DFT results

- RuWO4 in I41md: mBEEF unit cell volume 262.1 Å³, number of formula units Z 4